Fe$_{2}$NNb$_{4}$ in Fd$\bar{3}$m
functional: r²SCAN
nearest neighbours (Nb–N): 2.18 Å
nearest neighbours (Nb–Fe): 2.52 Å

BGe$_{2}$Ir$_{2}$Sr$_{2}$ in C2/m
functional: r²SCAN
nearest neighbours (Ir–B): 1.93 Å
nearest neighbours (Ir–Ge): 2.46 Å
nearest neighbours (Sr–B): 2.90 Å

Br$_{2}$Pd$_{2}$S in I4$_{1}$/amd
functional: r2SCAN+rVV10
nearest neighbours (Pd–S): 2.28 Å
nearest neighbours (Pd–Br): 2.48 Å

Ca2Ni2Zn15 in R-3m
functional: r²SCAN
nearest neighbours (Zn–Zn): 2.51 Å
nearest neighbours (Ni–Ni): 2.52 Å
nearest neighbours (Ca–Ni): 3.06 Å

Al$_{2}$FeNi$_{9}$ in P4/mmm
functional: r²SCAN
nearest neighbours (Fe–Ni): 2.47 Å
nearest neighbours (Ni–Ni): 2.47 Å
nearest neighbours (Ni–Al): 2.49 Å

SeSi in C2
functional: r2SCAN+rVV10
nearest neighbours (Si–Se): 2.31 Å

GaSn$_{4}$ in C2/m
functional: r²SCAN
nearest neighbours (Ga–Ga): 2.73 Å
nearest neighbours (Ga–Sn): 2.99 Å
nearest neighbours (Sn–Sn): 3.04 Å

CaCl$_{6}$CsTl in P312
functional: r2SCAN+rVV10
nearest neighbours (Tl–Cl): 2.61 Å
nearest neighbours (Ca–Cl): 2.73 Å
nearest neighbours (Cs–Cl): 3.43 Å

Al$_{2}$Ba$_{3}$Te$_{6}$ in C2/c
functional: r2SCAN+rVV10
nearest neighbours (Al–Te): 2.58 Å
nearest neighbours (Ba–Te): 3.46 Å

Bi$_{5}$La$_{9}$O$_{5}$ in P4/n
functional: r2SCAN+rVV10
nearest neighbours (La–O): 2.34 Å
nearest neighbours (La–Bi): 3.32 Å

C$_{12}$H$_{18}$N$_{2}$O$_{4}$ in P$\bar{1}$
functional: r2SCAN+rVV10
nearest neighbours (H–O): 1.07 Å
nearest neighbours (C–H): 1.09 Å
nearest neighbours (H–N): 1.11 Å
nearest neighbours (C–O): 1.23 Å
nearest neighbours (C–N): 1.47 Å

rock-salt AsPr
functional: r2SCAN+rVV10
nearest neighbours (Pr–As): 3.03 Å

FeCrIrO6 in P-31c
functional: r2SCAN+U
nearest neighbours (Cr–O): 1.94 Å
nearest neighbours (Ir–O): 1.94 Å
nearest neighbours (Fe–O): 2.03 Å

SrAu4Sn12 in Im-3
functional: r²SCAN
nearest neighbours (Au–Sn): 2.75 Å
nearest neighbours (Sr–Sn): 3.69 Å

Ag$_{12}$Al$_{5}$Ca$_{2}$ in R$\bar{3}$m
functional: r²SCAN
nearest neighbours (Ag–Al): 2.66 Å
nearest neighbours (Al–Al): 2.66 Å
nearest neighbours (Ca–Ag): 3.30 Å

AgCuIn$_{2}$S$_{4}$ in I$\bar{4}$
functional: r²SCAN
nearest neighbours (Cu–S): 2.32 Å
nearest neighbours (In–S): 2.48 Å
nearest neighbours (Ag–S): 2.54 Å

GaIn$_{2}$Sr$_{4}$ in R$\bar{3}$m
functional: r²SCAN
nearest neighbours (Sr–In): 3.43 Å
nearest neighbours (Sr–Ga): 3.44 Å

Mn$_{2}$O$_{10}$P$_{3}$ in P$\bar{1}$
functional: r2SCAN+U
nearest neighbours (P–O): 1.48 Å
nearest neighbours (Mn–O): 1.94 Å

BCLi in P6$_{3}$/mmc
functional: r²SCAN
nearest neighbours (B–C): 1.58 Å
nearest neighbours (Li–B): 2.36 Å

Ca$_{3}$Pb$_{2}$SrTe$_{6}$ in C2/m
functional: r2SCAN+rVV10
nearest neighbours (Ca–Te): 3.16 Å
nearest neighbours (Pb–Te): 3.26 Å
nearest neighbours (Sr–Te): 3.29 Å

Na$_{2}$Zn(SeO$_{4}$)$_{2}$·2H$_{2}$O in P$\bar{1}$
functional: r²SCAN
nearest neighbours (H–O): 0.98 Å
nearest neighbours (Se–O): 1.63 Å
nearest neighbours (Zn–O): 2.02 Å
nearest neighbours (Na–O): 2.36 Å

PdPt$_{14}$W in P4/mmm
functional: r²SCAN
nearest neighbours (W–Pt): 2.73 Å
nearest neighbours (Pt–Pt): 2.75 Å
nearest neighbours (Pd–Pt): 2.76 Å

Y8Pt3Te4Se in R-3m
functional: r2SCAN+rVV10
nearest neighbours (Y–Pt): 2.83 Å
nearest neighbours (Y–Se): 2.93 Å
nearest neighbours (Y–Te): 3.08 Å

C4H8N10O6 in P21/c
functional: r2SCAN+rVV10
nearest neighbours (H–O): 0.97 Å
nearest neighbours (H–N): 1.03 Å
nearest neighbours (O–N): 1.23 Å
nearest neighbours (C–N): 1.31 Å

Co$_{3}$Fe in Fm$\bar{3}$m
functional: r²SCAN
nearest neighbours (Co–Co): 2.44 Å
nearest neighbours (Fe–Co): 2.44 Å

BCHfNi in P4/nmm
functional: r²SCAN
nearest neighbours (B–C): 1.52 Å
nearest neighbours (Ni–B): 2.06 Å
nearest neighbours (Hf–C): 2.18 Å

BaMn$_{2}$O$_{5}$Y in P4/mmm
functional: r²SCAN
nearest neighbours (Mn–O): 1.99 Å
nearest neighbours (Y–O): 2.42 Å
nearest neighbours (Ba–O): 2.78 Å

Se$_{4}$Zr$_{3}$ in P6$_{3}$/m
functional: r2SCAN+rVV10
nearest neighbours (Zr–Se): 2.69 Å

CaMoO$_{3}$ in P2$_{1}$/c
functional: r2SCAN+U
nearest neighbours (Mo–O): 2.00 Å
nearest neighbours (Ca–O): 2.34 Å

LuSn$_{2}$ in Cmcm
functional: r²SCAN
nearest neighbours (Sn–Sn): 2.97 Å
nearest neighbours (Lu–Sn): 3.10 Å

Ca$_{4}$O$_{19}$Sb$_{6}$ in I23
functional: r²SCAN
nearest neighbours (Sb–O): 1.95 Å
nearest neighbours (Ca–O): 2.25 Å

Ag$_{4}$Pd$_{5}$ in I4/mmm
functional: r²SCAN
nearest neighbours (Pd–Ag): 2.80 Å
nearest neighbours (Pd–Pd): 2.81 Å